{"compound": "AgNpCl₆", "space_group": "C2/m", "method": "r²SCAN+rVV10", "computed least direct gap [eV]": 0.45, "computed band gap with spin-orbit coupling [eV]": 0.44}
{"compound": "C", "space_group": "Fd3̄m", "method": "PET-MAD-S 1.6 (machine-learned potential)", "energy relative to the C2/m structure [meV/atom]": -205.5}